Computed values

Q: What does r2SCAN+rVV10 give for Ba$_{2}$GaSbS$_{5}$ (#62) (300 K)?
A: The cubic anharmonicity of the forces at classical thermal amplitudes as a percentage of the harmonic term is 20, the Γ$_{4ph}$ as a percentage of Γ$_{total}$ for heat-carrying phonons is 5 and the off-diagonal contribution to lattice thermal conductivity in percent is 10.